{"compound": "trigonal intermetallic Fe2Zn", "space_group": "P-3m1", "method": "r2SCAN meta-GGA", "unit cell volume [Å³]": 36.21, "number of formula units Z": 1, "volume per atom [Å³]": 12.07}
{"compound": "In4GaP2As3", "space_group": "Imm2", "method": "PBE+D3(BJ)", "unit-cell volume [Å³]": 527.2, "number of atoms in the cell": 20}